Calculated properties

compound, symmetry, case, theory, remark, result
UNiBa₂O₆, #225, -, r2SCAN, -, bulk elastic modulus 126 GPa
Hf₃Ba₂O₈, #12, evaluated at temperature T = 600 K, r2SCAN, -, lattice thermal conductivity along the a axis 2.1 W/(m K); lattice thermal conductivity along [010] 2.9 W/(m K); lattice thermal conductivity along [001] 3.5 W/(m K)
BeLi₆O₄, #15, -, HSE06, -, calculated band gap 7.20 eV
C₁₆H₁₄INO, #4, -, r²SCAN+rVV10, -, electric field gradient (EFG) V_zz at oxygen nuclei 16.9 ×10²¹ V/m²; O-site field-gradient asymmetry parameter 0.94; magnitude of C_Q(O) 10.5 MHz; frequency of the uppermost O NQR line 2.79 MHz; electric field gradient (EFG) V_zz at nitrogen nuclei -8.92 ×10²¹ V/m²; N-site field-gradient asymmetry parameter 0.24
Er₂Cs₃Br₉, #167, -, r²SCAN+rVV10, -, in-plane (ab) hole effective mass 1.8 m0; hole effective mass along the c axis 2.3 m0
pyrite-type SiP₂, -, "neutral phosphorus monovacancy (V_P), under phosphorus-rich conditions", r2SCAN, -, defect formation energy (no ionic relaxation) 2.47 eV
Ac3AsS5Cl2, Cc, -, r²SCAN+rVV10, -, convex hull distance ΔE_hull 0.0 meV per atom; cohesive energy (E_coh) 5.12 eV atom⁻¹; ρ_calc 5.50 g/cm^3; formation energy with SOC -2.157 eV atom⁻¹
PbPtLi₂Sr, #107, -, MACE-MPA-0 (machine-learned potential), -, volume 23.7 A^3/atom
Au₂PdO₄, #130, evaluated at temperature T = 600 K, r2SCAN, -, median heat-carrier MFP 25 nm; median v_g of heat-carrying phonons 2.4 km s⁻¹; thermal-conductivity-weighted median phonon lifetime 11 ps
WCo5Al4, P4/mmm, -, r2SCAN, -, paramagnetic Curie–Weiss temperature -388 K
Zn₂TiZr, #123, -, r2SCAN, -, σ_abs/V for a small spherical nanoparticle in water at λ = 400–700 nm 15 μm²/μm³; σ_abs/V for a small spherical nanoparticle in water at λ = 700–1350 nm 4.2 μm²/μm³
AlScPb₂Se₅, #36, -, r²SCAN+rVV10, -, occupied Se 4p band center relative to the valence band maximum -2.31 eV
BaLaN4, C2, -, r2SCAN, -, formation energy per atom -0.83 eV atom⁻¹
Al₂Sr₅Si₂N₈, #60, -, r2SCAN, -, convex hull distance ΔE_hull 0.0 meV per atom; cohesive energy (E_coh) 5.06 eV atom⁻¹; ρ_calc 4.49 g/cm^3
Rh4GaSi3, R3, -, r2SCAN, -, average Bader volume of Rh 15.7 Å^3; average Bader volume of Ga 10.7 Å^3; average Bader volume of Si 10.8 Å^3
Ga₂CoFe₅, #55, -, BEEF-vdW, -, reflectance at 589 nm 66.88 %; 589 nm refractive index 2.421; 589 nm extinction coefficient 4.188; 193 nm refractive index 1.512; 193 nm extinction coefficient 2.068
ZnIrBa₂N, #123, -1% uniaxial deformation along [110], rev-vdW-DF2, -, lowest q = 0 optical phonon frequency ν_opt (minus sign if imaginary) 18.47 1/cm
Co₃WTi₄, #123, -, r2SCAN, -, average Bader volume of Ti 10.0 Å^3; average Bader volume of W 21.2 Å^3; average Bader volume of Co 17.1 Å^3
CaTe₂F₁₀, #15, electron carriers, r²SCAN with spin–orbit coupling, -, 600 K Seebeck coefficient when doped to 1e+18 carriers per cubic centimeter -721 μV/K; 600 K Seebeck coefficient when doped to 1e+19 carriers per cubic centimeter -523 μV/K; 600 K Seebeck coefficient when doped to 1e+20 carriers per cubic centimeter -325 μV/K; 600 K Seebeck coefficient when doped to 1e+21 carriers per cubic centimeter -136 μV/K
Cd₃HgS₄, #31, -, r²SCAN+rVV10, -, d_NN(Cd–S) 2.53 Å; d_NN(Hg–S) 2.56 Å
SiC, #58, at a pressure of 6 GPa, PBEsol, -, lowest q = 0 optical phonon frequency ν_opt (minus sign if imaginary) 182.8 1/cm
Sn(Se₁₋ₓOₓ)₂ (x = 0.0305), #164, random-alloy phase, HSE06, -, band gap to the lowest conduction state at the zone centre (Γ) 1.78 eV
Ga₃In₂P₃Te₂Se, #25, -, PBEsol, doubtful: the gap is so narrow that the bands may be inverted, effective mass of electrons 0.16 m0
Al₂RhMn, #123, -, r2SCAN, -, L* 78; CIELAB a* 2; colour coordinate b* 4; C* value in CIELAB color space 4